DFT results

| compound | space group | system | theory | volume [Å³ per atom] |
|---|---|---|---|---|
| FeGa2Al6 | P-62m | - | r2SCAN+rVV10 | 15.3 |
| Rb4TeSe | P4/mmm | - | vdW-DF3-opt2 | 46.0 |
| Sn2Te3 | Pnma, No. 62 | - | r²SCAN | 34.2 |
| GaTaAs | P4/nmm, No. 129 | - | r²SCAN | 16.9 |
| LaCuAl3 | I-4m2 | - | r²SCAN | 19.9 |
| TaAs2 | C2/m, No. 12 | +2% (001) biaxial strain | r²SCAN | 18.6 |
| Sn2Hf | Cmcm, No. 63 | -2.25% (001) biaxial strain | MACE-MPA-0 (machine-learned potential) | 22.1 |
| In2ZnPt2NiZr3 | Amm2, No. 38 | - | r²SCAN | 18.1 |
| Al3GaMg2O8 | R3m, No. 160 | +2.4% (10-10) biaxial strain | HSE06 | 9.9 |
| InPS2 | R-3m, No. 166 | - | r²SCAN | 22.7 |
| AuTi4AsP2 | P-6m2, No. 187 | - | r²SCAN | 16.7 |
| GaCuFe | P4/nmm, No. 129 | - | r²SCAN | 12.4 |
| ZnPbSSe | P63mc, No. 186 | - | MACE-MPA-0 (machine-learned potential) | 29.2 |
| MgCu2SiSe2S2 | C2, No. 5 | - | r²SCAN | 20.2 |
| PbAlTe3 | P-31m, No. 162 | - | r2SCAN+rVV10 | 31.5 |
| Co3Fe2Mn | P4/mmm, No. 123 | -1.2% (110) biaxial strain | HISS | 11.9 |